Computed values

Si0.64Zn0.23Zr0.13O1.77 glass by r²SCAN+rVV10 (remark: a learned potential made the glass) → density ρ 3.184 g/cm3, modulus of elasticity 69.663 GPa, average cation coordination 4.222, mean nearest-neighbour bond distance 1.780 Å, per-atom formation energy -2.793 eV/atom
I41md TaAs(103) on Fm-3m CdF2(111) by r²SCAN+rVV10 with HSE06 band edges (remark: this method failed a lab check: a barrier's change between two metals on one substrate) → electron barrier height 0.302 eV, hole barrier height 4.92 eV
orthorhombic CoNiGe (Pnma) by r2SCAN → ΔE_f -0.13 eV/atom
monoclinic CuIrS2 (P21/m), Pt_Ir, 1 in 8 by TM (remark: doubtful: it includes the strain energy of another functional's geometry) → ΔE_sub 0.56 eV